HfSeTe [P3m1, no. 156] / r2SCAN+rVV10 / elastic constant C44 11.47 GPa / Poisson's ratio νH in the Hill approximation 0.211
Zn2LaSrSi2 [P-3m1, no. 164] / MACE-MPA-0 (machine-learned potential) / elastic constant C44 34.93 GPa / Poisson's ratio νH in the Hill approximation 0.210 / speed of sound (longitudinal, polycrystalline) 4.743 km s⁻¹ / isotropic aggregate VS 2.873 km s⁻¹ / Debye temperature (elastic) 330.8 K
Ir3PtZr2Si4 [P-4m2, no. 115], keeping the Zr2PtNi3Si4 lattice / PET-OMat-S (machine-learned potential) / elastic constant C44 74.74 GPa / Poisson's ratio νH in the Hill approximation 0.392 / speed of sound (longitudinal, polycrystalline) 5.909 km s⁻¹ / isotropic aggregate VS 2.493 km s⁻¹ / Debye temperature (elastic) 345.8 K
Ba2Zr2S5 [P4/mmm] / SevenNet-0 (machine-learned potential) / elastic constant C44 15.67 GPa / Poisson's ratio νH in the Hill approximation 0.339 / speed of sound (longitudinal, polycrystalline) 4.457 km s⁻¹ / isotropic aggregate VS 2.200 km s⁻¹ / Debye temperature (elastic) 247.0 K
Ni2USi2 [P4/nmm, no. 129] / MACE-MPA-0 (machine-learned potential) (remark: not the ground state) / elastic constant C44 80.03 GPa / Poisson's ratio νH in the Hill approximation 0.307 / speed of sound (longitudinal, polycrystalline) 4.917 km s⁻¹ / isotropic aggregate VS 2.595 km s⁻¹ / Debye temperature (elastic) 351.1 K
Cu2YCaGe2 [P-3m1, no. 164] / PET-OMat-S (machine-learned potential) / elastic constant C44 41.80 GPa / Poisson's ratio νH in the Hill approximation 0.251 / speed of sound (longitudinal, polycrystalline) 4.601 km s⁻¹ / isotropic aggregate VS 2.653 km s⁻¹ / Debye temperature (elastic) 324.0 K
Hg4CdTe5 [I-4m2] / GGA-PBEsol / elastic constant C44 20.24 GPa / Poisson's ratio νH in the Hill approximation 0.349 / speed of sound (longitudinal, polycrystalline) 2.845 km s⁻¹ / isotropic aggregate VS 1.369 km s⁻¹ / Debye temperature (elastic) 140.7 K
Zn5CaO6 [P31m, no. 157] / PET-MAD-S 1.6+D3(BJ) (machine-learned potential) / elastic constant C44 32.90 GPa / Poisson's ratio νH in the Hill approximation 0.387 / speed of sound (longitudinal, polycrystalline) 5.878 km s⁻¹ / isotropic aggregate VS 2.521 km s⁻¹ / Debye temperature (elastic) 366.1 K
SnSr2 [Fm-3m, no. 225] / r²SCAN / elastic constant C44 14.75 GPa / Poisson's ratio νH in the Hill approximation 0.233 / speed of sound (longitudinal, polycrystalline) 3.646 km s⁻¹ / isotropic aggregate VS 2.152 km s⁻¹ / Debye temperature (elastic) 202.8 K
BiPdMg2 [P4/mmm, no. 123] / PET-OMat-S (machine-learned potential) (remark: doubtful: it relaxed to a cell whose proportions differ from the given one's by over 8%) / elastic constant C44 3.72 GPa / Poisson's ratio νH in the Hill approximation 0.384
Co4RuAl3 [P4mm] / PET-OMat-S (machine-learned potential) / elastic constant C44 117.0 GPa / Poisson's ratio νH in the Hill approximation 0.317
HfVBr6 [P-31m] / HSE06+D3(BJ) / elastic constant C44 4.17 GPa / maximum site-projected spin moment 2.596 μB / Poisson's ratio νH in the Hill approximation 0.262
Ni4Co5 [I4/mmm, no. 139] / PET-OMat-S (machine-learned potential) / elastic constant C44 138.7 GPa / Poisson's ratio νH in the Hill approximation 0.273 / speed of sound (longitudinal, polycrystalline) 5.855 km s⁻¹ / isotropic aggregate VS 3.272 km s⁻¹ / Debye temperature (elastic) 490.9 K
MgCd5S2Te4 [P3m1] / PET-OMAD-S (machine-learned potential) / elastic constant C44 12.07 GPa / Poisson's ratio νH in the Hill approximation 0.356 / speed of sound (longitudinal, polycrystalline) 3.427 km s⁻¹ / isotropic aggregate VS 1.621 km s⁻¹ / Debye temperature (elastic) 173.6 K
Zr4Ta4ZnAu3 [I4mm] / MACE-MPA-0 (machine-learned potential) / elastic constant C44 56.14 GPa / Poisson's ratio νH in the Hill approximation 0.357 / speed of sound (longitudinal, polycrystalline) 3.986 km s⁻¹ / isotropic aggregate VS 1.882 km s⁻¹ / Debye temperature (elastic) 235.2 K
Zr4C2SbTe [P-6m2, no. 187] / GGA-PBEsol / elastic constant C44 118.3 GPa / Poisson's ratio νH in the Hill approximation 0.280 / speed of sound (longitudinal, polycrystalline) 5.755 km s⁻¹ / isotropic aggregate VS 3.183 km s⁻¹ / Debye temperature (elastic) 406.1 K
TiBi2ZnO6 [R3, no. 146] / SevenNet-0 (machine-learned potential) / elastic constant C44 23.49 GPa / Poisson's ratio νH in the Hill approximation 0.360 / speed of sound (longitudinal, polycrystalline) 3.754 km s⁻¹ / isotropic aggregate VS 1.754 km s⁻¹ / Debye temperature (elastic) 248.6 K
Zn6CdO7 [R3m, no. 160] / MACE-MPA-0 (machine-learned potential) / elastic constant C44 28.57 GPa / Poisson's ratio νH in the Hill approximation 0.364 / speed of sound (longitudinal, polycrystalline) 5.442 km s⁻¹ / isotropic aggregate VS 2.516 km s⁻¹ / Debye temperature (elastic) 358.9 K
Ag2MgBa [R-3m, no. 166] / MACE-MPA-0 (machine-learned potential) / elastic constant C44 11.00 GPa / Poisson's ratio νH in the Hill approximation 0.255 / speed of sound (longitudinal, polycrystalline) 2.905 km s⁻¹ / isotropic aggregate VS 1.667 km s⁻¹ / Debye temperature (elastic) 178.2 K
Zn4S2SeTe [I-4, no. 82] / SevenNet-0 (machine-learned potential) / elastic constant C44 27.12 GPa / Poisson's ratio νH in the Hill approximation 0.351 / speed of sound (longitudinal, polycrystalline) 4.185 km s⁻¹ / isotropic aggregate VS 2.004 km s⁻¹ / Debye temperature (elastic) 235.1 K
GaNiCo2 [P4/mmm, no. 123] / PET-OMat-S (machine-learned potential) (remark: doubtful: the cell is unstable against strain in DFT) / elastic constant C44 98.07 GPa / Poisson's ratio νH in the Hill approximation 0.351
CrV4 [I4/m, no. 87] / PET-OMat-S (machine-learned potential) / elastic constant C44 8.41 GPa / Poisson's ratio νH in the Hill approximation 0.439 / speed of sound (longitudinal, polycrystalline) 5.716 km s⁻¹ / isotropic aggregate VS 1.891 km s⁻¹ / Debye temperature (elastic) 272.3 K
SnIrTa [F-43m, no. 216] / DFT-LDA / elastic constant C44 88.26 GPa / Poisson's ratio νH in the Hill approximation 0.327 / speed of sound (longitudinal, polycrystalline) 4.735 km s⁻¹ / isotropic aggregate VS 2.400 km s⁻¹ / Debye temperature (elastic) 298.8 K
Ga5IrHf [P4/mmm, no. 123] / SevenNet-l3i5 (machine-learned potential) (remark: doubtful: it relaxed to a cell whose proportions differ from the given one's by over 8%) / elastic constant C44 18.76 GPa / Poisson's ratio νH in the Hill approximation 0.417